Simulation summary

Formula  Symmetry  Method  Mean Bader basin volume (Ag) [Å³]  Mean Bader basin volume (In) [Å³]  Mean Bader basin volume (Ga) [Å³]
monoclinic Ag7In2Ga2  C2/m, #12  DFT-r2SCAN  18.3  21.0  18.1